Simulation summary

## Sr4GaRuO8 [Cmmm], at 300 K
r²SCAN results
lattice thermal conductivity κL in the a direction: 4.8 W m-1 K-1
lattice thermal conductivity κl in the b direction: 4.3 W m-1 K-1
LTC along the c-axis: 4.8 W m-1 K-1

## Ti8C2N [C2/m]
r²SCAN results
color coordinate L*: 76
redness (a*): -1
CIELAB b*: 4
C*: 4

## VMnNi4 [C2/m]
r²SCAN results
bulk modulus: 181 GPa

## SrAg4Sn2 [P42/mnm]
r²SCAN results
shortest Ag–Sn distance: 2.83 angstrom
shortest Sr–Sn distance: 3.37 angstrom

## RbICl6 [R-3m]
LAK results
volume per atom: 30 Å³ per atom

## SrSnS3 [Pnma], at 300 K
r²SCAN results
median mean free path Λ of thermal energy carriers: 20 nm
κ-weighted median phonon speed: 2.3 km/s
median τ of heat-carrying phonons: 8.5 ps

## ZrAu6Zn [C2/m]
r²SCAN results
average imaginary part of the interband relative permittivity (800–2500 nm): 42

## P2Te [C2/m]
r²SCAN+rVV10 results
volume per atom: 24 Å³ per atom

## Rb3ZnB5O10 [P21/c]
r²SCAN results
electron DOS effective mass: 0.54 m0
NC (300 K): 1e+19 per cm³
E_CB2 − E_CB1: 0.99 eV
effective mass of holes: 34 m0
m*_DOS,h: 15 m0
effective density of states in the valence band at room temperature: 1.5e+21 per cm³

## 1T-MnO2 [P-3m1]
PBEsol+DMFT results
maximum dynamically screened moment of a d shell in the paramagnetic state: 2.942 Bohr magnetons
largest instantaneous d-shell magnetic moment: 3.145 Bohr magnetons

## baddeleyite (zirconium(IV) oxide), Mg_{Zr}-Ga_{Zr} associate
r²SCAN results
remark: the host may rearrange around Ga_Zr–Mg_Zr(0)
binding energy for Ga_{Zr} (q = 0) + Mg_{Zr} (q = 0) ⇌ (Ga_{Zr}–Mg_{Zr}) (q = 0) (positive means attraction): 0.94 eV

## Fm-3m Ir(111) on P6/mmm LaCu2(0001)
r²SCAN+rVV10 results
ideal work of separation: 3.86 J/m²
closest atomic contact across the interface: 2.45 angstrom
contact potential Vc: 1.22 eV

## La2NiIrB2N2 [P-4m2]
r²SCAN results
modulus of elasticity in shear: 84.5 GPa
elastic modulus: 219 GPa
Poisson ratio (ν): 0.30
ρ: 8.88 g/cm³
bulk modulus B: 179 GPa
universal anisotropy index (5G_V/GR + KV/KR − 6): 0.25

## C6H14AgClN2O4 [P21/m]
r²SCAN+rVV10 results
energy above the convex hull: 445 meV per atom
cohesive energy Ec: 3.94 eV per atom
ρ: 2.22 g/cm³

## CaZrPb2O6 [F-43m]
revM11 results
threshold energy for strong absorption (10 per micrometer): 10.39 eV
power reflection coefficient at 589 nm: 8.212 %
n(589 nm): 1.803
extinction coefficient k at 589 nm: 0.000
n(193 nm): 1.947
extinction coefficient k at 193 nm: 0.000

## MgZn5S4Te2 [R3]
PBEsol+D3(BJ) results
enthalpy of formation: -0.8 eV per atom

## tetradymite-type Bi2Se2Te, +3.6% uniaxial strain along [0001]
r²SCAN+D3(BJ) results
median optical transition energy: 2.600 eV
E_strained − E_unstrained: 2.931 meV per atom
axial stress under uniaxial loading (tensile positive): 0.819 GPa

## AgCd2GaTe4 [I-42m], temperature: 300, bands: hse06, carriers: electrons, doping: 19
r²SCAN's bands fitted to HSE06's (with spin-orbit coupling) results
SOC-included HSE06 gap of the input bands: 1.18 eV

## ScHfPd4Si2 [Amm2]
r²SCAN results
unscreened free-electron (Drude) plasma energy: 3.58 eV
smallest principal Drude plasma energy ħω_p: 2.22 eV
lowest plasmon energy ħω_pl: 17.44 eV
total solar absorptance of an opaque surface: 47 %
visible light transmittance of a 10 nm film: 24 %
hyperbolic bandwidth: 0.00 eV

## TiVO3 [P1]
r²SCAN+U shifted to the HSE06 gap results
calculated absorption onset relative to the band gap: 0.06 eV
E_onset (direct absorption, α = 10/μm): 1.54 eV
α at 589 nm (direct transitions only): 54 per μm
ideal PCE at 0.5 μm absorber thickness (direct transitions only): 30.6 %

## non-crystalline silicon-carbon-nitrogen-hydrogen (49 at.% Si, 12 at.% C, 15 at.% N and 24 at.% H, mass density 2.322 g cm⁻³)
r²SCAN+rVV10 results
remark: a learned potential made the glass; this method failed its lab check; its conductivities tend to be low
Allen-Feldman thermal conductivity at 100 K: 0.362 W m-1 K-1
Allen-Feldman thermal conductivity at 150 K: 0.509 W m-1 K-1
Allen-Feldman thermal conductivity at 200 K: 0.605 W m-1 K-1
Allen-Feldman thermal conductivity at 250 K: 0.669 W m-1 K-1
Allen-Feldman thermal conductivity at 400 K: 0.768 W m-1 K-1
Allen-Feldman thermal conductivity at 500 K: 0.799 W m-1 K-1

## Ta5Fe [Cmmm], no spin
PBEsol results
DOS within ~0.4 eV of EF: 0.933 states/eV per atom
energy relative to the ferromagnetically initialized state: 1.83 meV per Fe atom

## IrGe2 [C2/m]
r²SCAN results
volume per atom: 16 Å³ per atom

## BiCuW2O8 [P-1], V_{O} center, site 2i at 0.5 0.73 0.92
HSE06 results
(+2/+1) level relative to the valence band maximum: 0.99 eV
(+2/+1) level's depth below the conduction band minimum: 1.36 eV
(+1/0) level relative to the valence band maximum: 1.15 eV
(+1/0) level's depth below the conduction band minimum: 1.20 eV
(0/−1) level relative to the valence band maximum: 1.33 eV
(0/−1) level's depth below the conduction band minimum: 1.02 eV